r2SCAN+U gives FeVSiO5 [C2/c] a net magnetization of 0.38 μB per atom.
r2SCAN+rVV10 gives HgSrSe$_{2}$ [Pmc2$_{1}$] a net magnetization of 0.00 μB per atom.
r2SCAN meta-GGA predicts that YbSr$_{4}$S$_{5}$ [I4/m] has a net magnetization of 0.00 μB per atom.
r2SCANh predicts that HfSnO4 [Pnc2] has a net magnetization of 0.00 μB per atom.
DFT (PBE) gives AgKSe [Cmcm] a net magnetization of 0.00 μB per atom.
r2SCAN meta-GGA predicts that AgNO$_{3}$ [P6$_{3}$/m] has a net magnetization of 0.00 μB per atom.
r2SCAN meta-GGA predicts that SnCoY [Pnma] has a net magnetization of 0.00 μB per atom.
r2SCAN meta-GGA predicts that WHfN$_{3}$ [Cmcm] has a net magnetization of 0.00 μB per atom.
r2SCAN meta-GGA predicts that AmSc$_{6}$O$_{12}$ [R$\bar{3}$] has a net magnetization of 0.16 μB per atom.
r2SCAN meta-GGA predicts that As$_{2}$P$_{2}$S$_{4}$ [P2$_{1}$/c] has a net magnetization of 0.00 μB per atom.
r2SCAN meta-GGA predicts that OsCrPb$_{2}$O$_{6}$ [R$\bar{3}$] has a net magnetization of 0.00 μB per atom.
r2SCAN+U gives NiZnLa$_{3}$SrO$_{8}$ [Cm] a net magnetization of 0.00 μB per atom.
r2SCAN+rVV10 gives kyawthuite (BiSbO$_{4}$) a net magnetization of 0.00 μB per atom.
r2SCAN+U predicts that Co$_{2}$NiO$_{6}$ [C2/m] has a net magnetization of 0.00 μB per atom.
optB86b-vdW gives KInBr2 [Cmcm] a net magnetization of 0.00 μB per atom.
r2SCAN+rVV10 gives CdHg$_{3}$Se [P4/nmm] a net magnetization of 0.00 μB per atom.
r2SCAN meta-GGA gives SnPd$_{2}$ [Pnma] a net magnetization of 0.00 μB per atom.
r2SCAN meta-GGA predicts that BiF$_{3}$ [Ama2] has a net magnetization of 0.00 μB per atom.
r2SCAN+rVV10 gives Hg$_{3}$AsSe$_{4}$Cl [P6$_{3}$mc] a net magnetization of 0.00 μB per atom.
DFT (PBE) predicts that BiRh$_{6}$SbAs$_{3}$ [P$\bar{6}$m2] has a net magnetization of 0.00 μB per atom.
r2SCAN+rVV10 gives PbRbCl$_{3}$ [R$\bar{3}$] a net magnetization of 0.00 μB per atom.
r2SCAN meta-GGA predicts that B$_{2}$S$_{3}$ [Cm] has a net magnetization of 0.00 μB per atom.
r2SCAN meta-GGA predicts that ZnTl$_{2}$Br$_{4}$ [P2$_{1}$] has a net magnetization of 0.00 μB per atom.
r2SCAN+rVV10 predicts that Ti$_{4}$Na$_{5}$Rb$_{3}$O$_{12}$ [Cm] has a net magnetization of 0.00 μB per atom.